At the Meep, on r2SCAN level, Bi₁₀Ra₈O₂₇ (R3̄) shows a wire-grid extinction ratio at 248 nm of 16.3 dB and a wire-grid transmittance at 248 nm of 51 %.

According to Meep, on r2SCAN with the gap of HSE06, MnTb₇Br₁₂ (R3̄) has a wire-grid extinction ratio at 248 nm of 7.5 dB and a wire-grid transmittance at 248 nm of 68 %.

According to Meep, on r2SCAN+U with the gap of HSE06, TiFeBiSrO₆ (R3) has a wire-grid extinction ratio at 248 nm of 23.5 dB and a wire-grid transmittance at 248 nm of 46 %.

According to Meep, on r2SCAN, Sr2Au5Zn5 (Pmmm) has a wire-grid extinction ratio at 248 nm of 19.3 dB and a wire-grid transmittance at 248 nm of 42 %.